Simulation summary

| Compound | Space group | Method | Result |
|---|---|---|---|
| monoclinic MgCo2Cl6 (magnesium cobalt chloride) | C2/m, no. 12 | r²SCAN+U+rVV10 | valence band DOS mass 6.0 m0; Nv at 300 K 3.7e+20 cm^-3; energy separation to the next valence band of the same spin 0.01 eV |
| ZrGeF6 | Cmme | r²SCAN+rVV10 | valence band DOS mass 3.3 m0; Nv at 300 K 1.5e+20 cm^-3; energy spacing of the two uppermost valence bands 0.28 eV |